Computed values

r2SCAN meta-GGA predicts that CLa5Sn3 (P6_3/mcm) has a magnetic moment of 0.91 μB per formula unit.
r2SCAN meta-GGA gives KFe2Te2 (Cmmm) (remark: the magnetic order is undecided) a magnetic moment of 0.00 μB per formula unit.
HSE06 hybrid DFT predicts that GeMg5O30Sn12 (Amm2) has a magnetic moment of 0.00 μB per formula unit.
LAK predicts that CaCo2Li9 (P6/mmm) (remark: another spin order may be lower) has a magnetic moment of 3.63 μB per formula unit.
r2SCAN meta-GGA gives Ba2CaO3 (P-3m1) a magnetic moment of 0.00 μB per formula unit.
r²SCAN+rVV10 predicts that O13Ti8 (R-3) has a magnetic moment of 0.00 μB per formula unit.
r²SCAN+rVV10 predicts that Ag2BaTe2 (Pnma) has a magnetic moment of 0.00 μB per formula unit.
r2SCAN meta-GGA predicts that Ca2Sr5 (C2/m) has a magnetic moment of 1.15 μB per formula unit.
r²SCAN+rVV10 predicts that Cl5CsPa (C2/c) has a magnetic moment of 0.00 μB per formula unit.
r²SCAN+D4 predicts that AlPCl8 (F-43m) has a magnetic moment of 0.00 μB per formula unit.
DFT (PBE) predicts that Co3Fe4Ni (Cmmm) (remark: another spin order may be lower) has a magnetic moment of 17.08 μB per formula unit.
BEEF-vdW gives Br2CaF8 (P4/mcc) a magnetic moment of 0.00 μB per formula unit.
DFT (PBEsol) predicts that Tm7Ta8VC16 (P-1) (remark: 4f moments left out) has a magnetic moment of 0.00 μB per formula unit.
r²SCAN+U predicts that MgFeGaO4 (P4122) has a magnetic moment of 0.00 μB per formula unit.
r2SCAN meta-GGA gives Ga2Sb2Sc5 (Cmce) (remark: the magnetic order is undecided) a magnetic moment of 0.92 μB per formula unit.
RPBE gives Cl5IK2Re (I4mm) (remark: another spin order may be lower) a magnetic moment of 3.00 μB per formula unit.
DFT-LDA predicts that AlCo2V (Fm-3m) has a magnetic moment of 1.69 μB per formula unit.
HSE06 hybrid DFT gives BaCrCuTe3 (P2_1/m) (remark: other calculations of this phase find no net moment) a magnetic moment of 3.0 μB per formula unit.
r²SCAN+rVV10 gives Hg10PbS8Se4Tc (P1) a magnetic moment of 3.00 μB per formula unit.
SCAN gives InO3Ti (R3c) (remark: another spin order may be lower) a magnetic moment of 0.82 μB per formula unit.
DFT-LDA gives Sr2FeNbO6 (P4/mmm) (remark: not the ground state) a magnetic moment of 3.29 μB per formula unit.
DFT (PBE) predicts that half-Heusler PdSbTi has a magnetic moment of 0.82 μB per formula unit.
r²SCAN+rVV10 predicts that K2Pt3S8Si2 (C2/m) has a magnetic moment of 0.00 μB per formula unit.
SOGGA gives Co5Pt3Ge4 (Pm) (remark: another spin order may be lower) a magnetic moment of 4.51 μB per formula unit.
r2SCAN meta-GGA predicts that NaLiIn5 (P4/mmm) has a magnetic moment of 0.00 μB per formula unit.
r2SCAN meta-GGA gives CeNiCuGe2 (P4/nmm) (remark: the magnetic order is undecided) a magnetic moment of 0.00 μB per formula unit.
r²SCAN+rVV10 gives BaAg3Sb2 (C2/m) a magnetic moment of 0.00 μB per formula unit.
r²SCAN+rVV10 gives F2OPbTl2 (P4/nmm) a magnetic moment of 0.00 μB per formula unit.
WC predicts that Cu2PdTi (P4/mmm) (remark: another spin order may be lower) has a magnetic moment of 1.15 μB per formula unit.
r2SCAN meta-GGA gives CuGaSTe (Cc) a magnetic moment of 0.00 μB per formula unit.
DFT (PBEsol) gives Ge2Y (Cmmm) a magnetic moment of 0.00 μB per formula unit.
HSE06 hybrid DFT gives LiNa11Nb4O17 (Cm) a magnetic moment of 0.00 μB per formula unit.